| Formula | Symmetry | Theory | Small-sphere absorption in water over the 400–700 nm range [μm²/μm³] | Small-sphere absorption in water over the 700–1350 nm range [μm²/μm³] |
|---|---|---|---|---|
| Mg2RhIn | I-4m2 | r2SCAN | 13 | 6.6 |